First-principles data

## Ca2RhGa12 (P4/mmm)
DFT-r2SCAN results
average imaginary part of the interband relative permittivity (800–2500 nm): 35